Computed values

## Sr2Rh4GeSb3 (space group P-4m2)
r2SCAN results
size of the Ge NMR quadrupolar coupling C_Q: 40.9 MHz
highest zero-field quadrupole resonance frequency of the Ge nuclei: 6.82 MHz

## Hf2CoAs2 (space group P6_3/mmc)
r2SCAN results
size of the Co NMR quadrupolar coupling C_Q: 64.7 MHz
highest zero-field quadrupole resonance frequency of the Co nuclei: 13.9 MHz

## LaScNi2Al4 (space group Amm2)
r2SCAN results
size of the Sc NMR quadrupolar coupling C_Q: 21.5 MHz
highest zero-field quadrupole resonance frequency of the Sc nuclei: 4.47 MHz

## Pd2HfSb (space group P4/mmm)
r2SCAN results
size of the Hf NMR quadrupolar coupling C_Q: 299 MHz
highest zero-field quadrupole resonance frequency of the Hf nuclei: 64.1 MHz
EFG tensor eigenvalue V_zz for Sb: -28.0 ×10²¹ V/m²
asymmetry parameter η of the Sb EFG tensor: 0.00
size of the Sb NMR quadrupolar coupling C_Q: 368 MHz
highest zero-field quadrupole resonance frequency of the Sb nuclei: 110 MHz

## Au8GaGe2 (space group P2/m)
r2SCAN results
size of the Ge NMR quadrupolar coupling C_Q: 13.1 MHz
highest zero-field quadrupole resonance frequency of the Ge nuclei: 2.09 MHz

## Ba8ZnGe2 (space group C2/m)
r2SCAN results
size of the Ge NMR quadrupolar coupling C_Q: 9.08 MHz
highest zero-field quadrupole resonance frequency of the Ge nuclei: 1.44 MHz

## Hg2VO3(AsO4) (space group Cm)
r2SCAN results
size of the As NMR quadrupolar coupling C_Q: 73.2 MHz
highest zero-field quadrupole resonance frequency of the As nuclei: 36.7 MHz

## CaScMg6 (space group P4/mmm)
r2SCAN results
size of the Sc NMR quadrupolar coupling C_Q: 2.37 MHz
highest zero-field quadrupole resonance frequency of the Sc nuclei: 0.509 MHz

## Nb4BBi2 (space group I4/m)
r2SCAN results
size of the Bi NMR quadrupolar coupling C_Q: 30.8 MHz
highest zero-field quadrupole resonance frequency of the Bi nuclei: 5.13 MHz

## Zn2GaSiAs4 (space group I-42m)
r2SCAN results
size of the Ga NMR quadrupolar coupling C_Q: 1.66 MHz
highest zero-field quadrupole resonance frequency of the Ga nuclei: 0.831 MHz
EFG tensor eigenvalue V_zz for Si: -0.18 ×10²¹ V/m²
asymmetry parameter η of the Si EFG tensor: 0.00
EFG tensor eigenvalue V_zz for As: 8.89 ×10²¹ V/m²
asymmetry parameter η of the As EFG tensor: 0.02

## monoclinic double perovskite Sr2LuTaO6
r2SCAN results
size of the Lu NMR quadrupolar coupling C_Q: 218 MHz
highest zero-field quadrupole resonance frequency of the Lu nuclei: 46.7 MHz
EFG tensor eigenvalue V_zz for Ta: 2.87 ×10²¹ V/m²
asymmetry parameter η of the Ta EFG tensor: 0.67
size of the Ta NMR quadrupolar coupling C_Q: 220 MHz
highest zero-field quadrupole resonance frequency of the Ta nuclei: 44.9 MHz

## Cs2Na2ZnAs2 (space group R-3m)
r2SCAN+rVV10 results
size of the Na NMR quadrupolar coupling C_Q: 3.46 MHz
highest zero-field quadrupole resonance frequency of the Na nuclei: 1.73 MHz
EFG tensor eigenvalue V_zz for Zn: -15.1 ×10²¹ V/m²
asymmetry parameter η of the Zn EFG tensor: 0.00
size of the Zn NMR quadrupolar coupling C_Q: 44.7 MHz
highest zero-field quadrupole resonance frequency of the Zn nuclei: 13.4 MHz

## K3CaMg2F9 (space group P-3m1)
r2SCAN results
size of the Mg NMR quadrupolar coupling C_Q: 0.479 MHz
highest zero-field quadrupole resonance frequency of the Mg nuclei: 0.144 MHz

## Ga2Nb3S6 (space group R32)
r2SCAN+rVV10 results
size of the S NMR quadrupolar coupling C_Q: 4.74 MHz
highest zero-field quadrupole resonance frequency of the S nuclei: 2.49 MHz

## GdRuB2 (space group Pnma)
r2SCAN results
size of the Ru NMR quadrupolar coupling C_Q: 91.5 MHz
highest zero-field quadrupole resonance frequency of the Ru nuclei: 25.9 MHz
EFG tensor eigenvalue V_zz for B: 0.28 ×10²¹ V/m²
asymmetry parameter η of the B EFG tensor: 0.91
size of the B NMR quadrupolar coupling C_Q: 0.273 MHz
highest zero-field quadrupole resonance frequency of the B nuclei: 0.154 MHz

## La2MgAl (space group Imm2)
r2SCAN results
size of the Al NMR quadrupolar coupling C_Q: 5.09 MHz
highest zero-field quadrupole resonance frequency of the Al nuclei: 1.40 MHz

## ScHfFeNi (space group P4mm)
r2SCAN results
size of the Hf NMR quadrupolar coupling C_Q: 578 MHz
highest zero-field quadrupole resonance frequency of the Hf nuclei: 122 MHz
EFG tensor eigenvalue V_zz for Fe: 1.22 ×10²¹ V/m²
asymmetry parameter η of the Fe EFG tensor: 0.86
EFG tensor eigenvalue V_zz for Ni: -0.48 ×10²¹ V/m²
asymmetry parameter η of the Ni EFG tensor: 0.72

## CaLa2SnO (space group P4/mmm)
r2SCAN+rVV10 results
size of the O NMR quadrupolar coupling C_Q: 0.365 MHz
highest zero-field quadrupole resonance frequency of the O nuclei: 0.109 MHz

## TiNbAl2 (space group P4/mmm)
r2SCAN results
size of the Nb NMR quadrupolar coupling C_Q: 32.4 MHz
highest zero-field quadrupole resonance frequency of the Nb nuclei: 5.40 MHz
EFG tensor eigenvalue V_zz for Al: -2.60 ×10²¹ V/m²
asymmetry parameter η of the Al EFG tensor: 0.18
size of the Al NMR quadrupolar coupling C_Q: 9.23 MHz
highest zero-field quadrupole resonance frequency of the Al nuclei: 2.75 MHz

## Cs2Th2S5 (space group Cmce)
r2SCAN+rVV10 results
size of the Th NMR quadrupolar coupling C_Q: 699 MHz
highest zero-field quadrupole resonance frequency of the Th nuclei: 207 MHz

## MoGaAl4 (space group Cmc2_1)
r2SCAN results
size of the Ga NMR quadrupolar coupling C_Q: 12.3 MHz
highest zero-field quadrupole resonance frequency of the Ga nuclei: 7.02 MHz

## SrAg2AlSi (space group Imm2)
r2SCAN results
size of the Al NMR quadrupolar coupling C_Q: 5.07 MHz
highest zero-field quadrupole resonance frequency of the Al nuclei: 1.40 MHz
EFG tensor eigenvalue V_zz for Si: 1.25 ×10²¹ V/m²
asymmetry parameter η of the Si EFG tensor: 0.43

## Hf2AsTe2 (space group R-3m)
r2SCAN+rVV10 results
size of the As NMR quadrupolar coupling C_Q: 15.2 MHz
highest zero-field quadrupole resonance frequency of the As nuclei: 7.58 MHz
EFG tensor eigenvalue V_zz for Te: -2.48 ×10²¹ V/m²
asymmetry parameter η of the Te EFG tensor: 0.00

## Ba2Au3Zn4In (space group P-4m2)
r2SCAN results
size of the In NMR quadrupolar coupling C_Q: 202 MHz
highest zero-field quadrupole resonance frequency of the In nuclei: 33.6 MHz

## Sc2HfCo3 (space group P4/mmm)
r2SCAN results
size of the Hf NMR quadrupolar coupling C_Q: 318 MHz
highest zero-field quadrupole resonance frequency of the Hf nuclei: 68.1 MHz

## ZrTi5Nb2 (space group Fmm2)
r2SCAN results
size of the Nb NMR quadrupolar coupling C_Q: 46.6 MHz
highest zero-field quadrupole resonance frequency of the Nb nuclei: 7.75 MHz

## SrCa2Ir (space group Pnma)
r2SCAN results
size of the Ca NMR quadrupolar coupling C_Q: 3.14 MHz
highest zero-field quadrupole resonance frequency of the Ca nuclei: 0.665 MHz

## Pd7InAs2 (space group I4/mmm)
r2SCAN results
size of the As NMR quadrupolar coupling C_Q: 13.6 MHz
highest zero-field quadrupole resonance frequency of the As nuclei: 6.81 MHz

## RbCu2SnF8 (space group P-1)
r2SCAN+U results
size of the Cu NMR quadrupolar coupling C_Q: 36.5 MHz
highest zero-field quadrupole resonance frequency of the Cu nuclei: 20.7 MHz
EFG tensor eigenvalue V_zz for Sn: -2.73 ×10²¹ V/m²
asymmetry parameter η of the Sn EFG tensor: 0.65

## AuGeS (space group Amm2)
r2SCAN results
size of the S NMR quadrupolar coupling C_Q: 12.4 MHz
highest zero-field quadrupole resonance frequency of the S nuclei: 6.42 MHz

## ZrInGa2 (space group P4/mmm)
r2SCAN results
size of the In NMR quadrupolar coupling C_Q: 207 MHz
highest zero-field quadrupole resonance frequency of the In nuclei: 34.5 MHz
EFG tensor eigenvalue V_zz for Ga: 7.45 ×10²¹ V/m²
asymmetry parameter η of the Ga EFG tensor: 0.19
size of the Ga NMR quadrupolar coupling C_Q: 30.8 MHz
highest zero-field quadrupole resonance frequency of the Ga nuclei: 15.5 MHz

## K3BAs2 (space group C2/c)
r2SCAN+rVV10 results
size of the As NMR quadrupolar coupling C_Q: 20.9 MHz
highest zero-field quadrupole resonance frequency of the As nuclei: 10.5 MHz